Simulation summary

formula, symmetry, theory, logarithmic derivative of the magnetic moment with respect to volume, bulk modulus (K) [GPa]
Ce2Pd2Cd, P4/mbm, r2SCAN, 0.76, 70.9
TiTaFeRu, P4mm, r2SCAN, 3.06, 209
TiTaMoMn, P4mm, r2SCAN, 1.70, 137
YMnSi, Pnma, r2SCAN, 0.66, 82.7
Fe2AsS3, Pm, r2SCAN, 1.81, 139
Fe3Rh4Zn, Pmmm, r2SCAN, 0.27, 211
Ti3WZn2, P4/mmm, r2SCAN, 3.77, 132
ZnMn3Cr8S16, R3m, r2SCAN, 0.39, 89.5
YRu2Ga2, I4/mmm, r2SCAN, 1.36, 140
LaZn3Ti4O12, Im-3, r2SCAN+U, 0.59, 218
Sc7AsS5, Cmcm, r2SCAN, 1.58, 101
Mn3Fe3Ga2, Pmmm, r2SCAN, 0.71, 121